DFT results

We ran r2SCAN with HSE06 band edges on RhSn on InGaAs2(001) (remark: this method failed its lab check) and found that its n-type Schottky barrier height is 0.00 eV and its p-type Schottky barrier height is 0.52 eV.

We ran r2SCAN meta-GGA on Ta$_2$NbFe$_9$ in R-3m, #166 and found that its DOS(E$_F$) is 0.70 per eV per atom.

We ran r2SCAN+rVV10 on C10H8N2O6V2Zn in P-1 and found that its occupation n_2p per N atom is 3.7, its normalized first moment of the occupied N 2p projected density of states about the VBM is -4.29 eV, its occupation n_1s per H atom is 0.7, its normalized first moment of the occupied H 1s projected density of states about the VBM is -5.63 eV, its occupation n_3d per Zn atom is 9.9 and its normalized first moment of the occupied Zn 3d projected density of states about the VBM is -4.35 eV.

When amorphous Al70Si30 oxynitride with 25% N is calculated with r2SCAN+rVV10 (remark: a learned potential made the glass), the optical relative permittivity ε$_{opt}$ is 3.05 and the ε$_{static}$ is 8.06.

We ran r2SCAN meta-GGA on PdZnAl$_4$ in I4$_1$/amd, #141 and found that its nearest-neighbour bond length d(Pd–Al) is 2.54 Å and its nearest-neighbour bond length d(Zn–Al) is 2.57 Å.

When weberite-type Ho$_3$TaO$_7$ (temperature: 300 K) is calculated with r2SCAN meta-GGA, the frequency at 50% cumulative lattice thermal conductivity for 100 nm grains is 60 cm⁻¹ and the frequency at 90% cumulative lattice thermal conductivity for 100 nm grains is 267 cm⁻¹.

We ran r2SCAN meta-GGA on CaPd$_8$Ga$_4$ in I4/mmm, #139 and found that its ε$_1$ at 633 nm is -6.4 and its imaginary dielectric function ε$_2$(633 nm) is 15.

When Al$_5$As$_4$Sb in I-4m2, #119 is calculated with DFT (PBEsol) (remark: without LO-TO splitting), the highest Γ-point phonon frequency is 374 cm⁻¹.

When the (0001) surface of Rh5Ge3 in R-3m is calculated with r2SCAN meta-GGA, the WF is 4.96 eV.

We ran r2SCAN+rVV10 on Sr$_2$Ca$_2$Sb$_2$S in I4/mmm, #139 and found that its E above hull is 22 meV per atom, its cohesive energy is 4.01 eV atom⁻¹, its calculated density is 3.87 g cm⁻³ and its E$_{form}$ (SOC) is -1.581 eV atom⁻¹.

When Ba6RhSb2 in P-62m is calculated with r2SCAN+rVV10, the calculated band-gap energy is 0.00 eV.

We ran r2SCAN meta-GGA on Sr$_2$Rh$_5$Bi$_4$ in Fmmm, #69 and found that its DOS at E$_F$ with SOC is 0.49 per eV per atom.